Simulation summary

Formula  Space group  Functional  Result
ScNiBi(110) covered by Cu(110)  -  r²SCAN+rVV10  minimum distance across the interface d_min 2.47 Å; interfacial dipole energy 0.589 eV
La4Pd9Al24  P-1  r2SCAN meta-GGA  5d orbital population per La atom (occupied states) 2.6; La 5d-band center vs. EF (occupied states) -2.32 eV; 4f orbital population per La atom (occupied states) 0.1; La 4f-band center vs. EF (occupied states) -1.89 eV; 4d orbital population per Pd atom (occupied states) 9.2; Pd 4d-band center vs. EF (occupied states) -4.20 eV